DFT results

Within r²SCAN+rVV10, SrIn2I8 in I422 is found to have a mass that the first step gives off as I of 28.6 %.